| formula | symmetry | theory | remark | result |
|---|---|---|---|---|
| orthorhombic CdBO2F | Cmc21 | r2SCAN | - | unit cell volume (Z = 4) 266.0 Å³ |
| Ba3PdIn3 | C2/m | r2SCAN | - | unit-cell volume 989.8 Å³; number of formula units Z 4 |
| orthorhombic HfVNbN3 | Imm2 | PBE | - | volume of the unit cell 126.5 Å³; number of formula units Z 2 |
| fcc Ti | - | GFN1-xTB (tight binding) | - | cell volume 73.22 Å³; number of atoms in the cell 4 |
| Sn3PtS2Se6 | P2/m | r2SCAN+D3(BJ) | - | unit cell volume 292.1 Å³; number of formula units Z 1 |
| tetragonal Ti8Fe6CoIr | I4/mmm | r2SCAN | doubtful | volume of the unit cell (32 atoms) 427.0 Å³ |
| TlAg2AuS2 | C2/m | r2SCAN+rVV10 | - | unit cell volume (24 atoms) 542.6 Å³ |
| tetragonal V8Al | I4/mmm | r2SCAN | - | conventional cell volume 244.2 Å³; number of formula units Z 2 |